First-principles data

tetragonal Ba₂CaAg (space group P4mm) / r2SCAN / formation energy -0.12 eV/atom
FeZn8 (space group Immm) / r2SCAN / net magnetic moment 0.27 μB/atom
K3Sc2NpTe6 (space group C2/m) / r²SCAN+rVV10 / net magnetic moment 0.00 μB/atom
orthorhombic Ni₄Cu₉Al₁₁ (space group Cmmm) / r2SCAN / nearest neighbours (Ni–Al) 2.37 Å / nearest neighbours (Cu–Al) 2.54 Å / nearest neighbours (Ni–Cu) 2.55 Å / nearest neighbours (Cu–Cu) 2.58 Å
monoclinic Mg₂TaN₃ (space group C2/m) / optPBE-vdW / lowest optical phonon at the zone centre (negative if imaginary) 28.64 cm⁻¹
K3ErSi3O8(OH)2 (space group Pnma) / HSE06 (remark: 4f levels left out) / theoretical least direct gap 6.53 eV
tetragonal Cu₈Si (space group I4/mmm) / r²SCAN with the coupling to phonons / Sommerfeld coefficient γ in r2SCAN, with any correction for spin-orbit coupling 7.42 mJ/(mol K²)
Sc2IrPtIn4 (space group Amm2) / r2SCAN (remark: metallic, and in good metals electrons carry most of the heat) / bulk over shear modulus 2.80 / longitudinal sound speed 3.94 km/s / transverse sound speed 1.94 km/s / mean sound speed 2.18 km/s / Debye temperature 237 K / minimum lattice thermal conductivity 0.58 W/(m K)
γ-erbium trihydride / r2SCAN / mean Bader charge (Er) 1.90 e / mean Bader charge (H) -0.63 e
BaGa2B2O7 (space group Cmcm), holes / HSE06 with spin–orbit coupling / Seebeck coefficient at 300 K (doping 1e+18 per cm³) 737 μV/K / Seebeck coefficient at 300 K (doping 1e+19 per cm³) 539 μV/K / Seebeck coefficient at 300 K (doping 1e+20 per cm³) 341 μV/K / Seebeck coefficient at 300 K (doping 1e+21 per cm³) 145 μV/K
P6/mmm YSi2(10-11) on P-4m2 Si3Ge(112) [diamond structure (110)] / r²SCAN+rVV10 (remark: this method failed a lab check: work of separation) / work of separation 1.71 J/m²
tetragonal RuZn₃ (space group I4/mmm) / r2SCAN / magnetisation 0.10 T / spin polarisation at Fermi level 3 %